GGA-PBEsol gives BaRuFeSe6 (space group No. 149) a unit cell volume (Z = 1) of 222.2 Å³. GGA-PBE predicts that ordered Sn0.75Ge0.25 (space group No. 122) has a cell volume V (16 atoms) of 425.8 Å³. PET-OMat-S+D3(BJ) (machine-learned potential) predicts that Zr2Pt2AlBi (space group No. 122) has a unit cell volume of 504.4 Å³ and a number of formula units Z of 4. r²SCAN gives TaMnRu2 (space group No. 225) a unit-cell volume (Z = 4) of 237.0 Å³ and a volume per atom of 14.81 Å³.